Calculated properties

1. AgHf2Mg (space group P4mm): DFT-r2SCAN principal EFG component Vzz at the Mg site -0.32 ×10²¹ V/m², ηQ(Mg) 0.00, magnitude of CQ(Mg) 1.54 MHz, Mg NQR frequency ν_NQR (highest line) 0.463 MHz, principal EFG component Vzz at the Ag site -0.90 ×10²¹ V/m², ηQ(Ag) 0.00
2. Ti6Pd5Sb (space group Cmmm): DFT-r2SCAN principal EFG component Vzz at the Sb site -15.0 ×10²¹ V/m², ηQ(Sb) 0.11, magnitude of CQ(Sb) 197 MHz, Sb NQR frequency ν_NQR (highest line) 59.1 MHz
3. CuPt2Mg4 (space group R-3m): DFT-r2SCAN principal EFG component Vzz at the Cu site 0.79 ×10²¹ V/m², ηQ(Cu) 0.00, magnitude of CQ(Cu) 4.22 MHz, Cu NQR frequency ν_NQR (highest line) 2.11 MHz
4. LaCu2Ga (space group R-3m): DFT-r2SCAN principal EFG component Vzz at the La site -8.37 ×10²¹ V/m², ηQ(La) 0.00, magnitude of CQ(La) 41.7 MHz, La NQR frequency ν_NQR (highest line) 8.93 MHz, principal EFG component Vzz at the Cu site 6.57 ×10²¹ V/m², ηQ(Cu) 0.00
5. PuMgRbCl6 (space group P-31c): r²SCAN+U principal EFG component Vzz at the Rb site -1.70 ×10²¹ V/m², ηQ(Rb) 0.13, magnitude of CQ(Rb) 5.48 MHz, Rb NQR frequency ν_NQR (highest line) 2.75 MHz, principal EFG component Vzz at the Mg site -0.089 ×10²¹ V/m², ηQ(Mg) 0.49
6. Ta2WMo2Si3 (space group Ibam): DFT-r2SCAN principal EFG component Vzz at the Ta site -5.10 ×10²¹ V/m², ηQ(Ta) 0.98, magnitude of CQ(Ta) 391 MHz, Ta NQR frequency ν_NQR (highest line) 75.1 MHz, principal EFG component Vzz at the W site 18.6 ×10²¹ V/m², ηQ(W) 0.77
7. Li2PbCeCl8 (space group P-1): r²SCAN+rVV10 principal EFG component Vzz at the Ce site 9.98 ×10²¹ V/m², ηQ(Ce) 0.27
8. Ti3Nb (space group Pmmn): DFT-r2SCAN principal EFG component Vzz at the Nb site -3.71 ×10²¹ V/m², ηQ(Nb) 0.67, magnitude of CQ(Nb) 28.7 MHz, Nb NQR frequency ν_NQR (highest line) 4.61 MHz
9. Sr3Au4P2 (space group C2/m): DFT-r2SCAN principal EFG component Vzz at the P site -5.69 ×10²¹ V/m², ηQ(P) 0.26
10. YbZnPb (space group P63mc): DFT-r2SCAN principal EFG component Vzz at the Zn site 2.04 ×10²¹ V/m², ηQ(Zn) 0.00, magnitude of CQ(Zn) 6.01 MHz, Zn NQR frequency ν_NQR (highest line) 1.80 MHz, principal EFG component Vzz at the Pb site 6.08 ×10²¹ V/m², ηQ(Pb) 0.00
11. GdTlNa2I6 (space group C2): r²SCAN+rVV10 principal EFG component Vzz at the Tl site -3.40 ×10²¹ V/m², ηQ(Tl) 0.33, principal EFG component Vzz at the Gd site 0.42 ×10²¹ V/m², ηQ(Gd) 0.41, magnitude of CQ(Gd) 13.0 MHz, Gd NQR frequency ν_NQR (highest line) 6.67 MHz
12. NbRhPd2 (space group I4/mmm): DFT-r2SCAN principal EFG component Vzz at the Pd site 3.12 ×10²¹ V/m², ηQ(Pd) 0.00, magnitude of CQ(Pd) 49.8 MHz, Pd NQR frequency ν_NQR (highest line) 14.9 MHz